1. Ca₂Rh₅Si₂Zn in P4/mbm, No. 127: DFT (r2SCAN) volume of the unit cell 314.6 Å³, number of atoms in the cell 20
2. Nb₂Ta₄V in Cmmm, No. 65: PET-OMAD-S (machine-learned potential) volume of the unit cell 241.3 Å³, number of formula units Z 2
3. AuHf in P4/nmm, No. 129: vdW-DF3-opt2 volume of the unit cell 76.44 Å³, number of formula units Z 2
4. Sr2BeN2 in I4/mmm: revTPSS volume of the unit cell (Z = 2) 173.4 Å³, volume per atom 17.34 Å³